Simulation summary

[r2SCAN+rVV10] C7H4BClF3KO [P2_1/c, No. 14]: cell volume = 872.6 Å³, number of formula units Z = 4
[PET-MAD-S 1.6+D3(BJ) (machine-learned potential)] wurtzite-stannite Cu2S4SnZn: unit cell volume = 312.5 Å³, number of formula units Z = 2
[HSE06 hybrid DFT] TaSi [Cmcm]: unit cell volume = 120.8 Å³, number of atoms in the cell = 8
[r2SCAN+rVV10] Br2O5Sc2Sr3 [I4/mmm, No. 139]: unit cell volume = 418.3 Å³, number of atoms in the cell = 24
[r2SCAN+rVV10] O6RhSc3 [C2/m, No. 12]: unit-cell volume = 233.6 Å³, number of atoms in the cell = 20
[rigid-ion Morse (force field)] O4SiZr [Cmmm, No. 65] (remark: doubtful: it relaxed to a cell whose proportions differ from the given one's by over 8%): unit-cell volume (12 atoms) = 126.2 Å³, volume per atom = 10.52 Å³
[r2SCAN meta-GGA] Hf2HgTi [P4/mmm, No. 123]: volume of the conventional unit cell (4 atoms) = 81.11 Å³
[r2SCAN meta-GGA] SbSc5Te5 [C2/m, No. 12]: volume of the unit cell (Z = 2) = 603.9 Å³
[SevenNet-0 (machine-learned potential)] ordered Ba1.5Sr0.5CuO2Se [I4mm, No. 107]: unit cell volume (24 atoms) = 487.7 Å³
[r2SCAN meta-GGA] AgLiMoO4 [Imma, No. 74]: cell volume V (28 atoms) = 358.1 Å³
[r2SCAN meta-GGA] Cs2RbTlF6 [Fm-3m]: volume of the unit cell = 886.4 Å³, number of formula units Z = 4, volume per atom = 22.16 Å³
[SevenNet-l3i5 (machine-learned potential)] CdPSb [I2_12_12_1, No. 24]: unit cell volume (12 atoms) = 330.9 Å³, volume per atom = 27.57 Å³